First-principles data

Crystal & Symmetry & Functional & 4d-projected local density of states at the Fermi level per eV per zirconium atom & 3d-projected local density of states at the Fermi level per eV per cobalt atom & 4d-projected local density of states at the Fermi level per eV per palladium atom \\
\hline
Co1 Pd1 Zr2 & C2/m & r2SCAN & 0.60 & 0.29 & 0.088 \\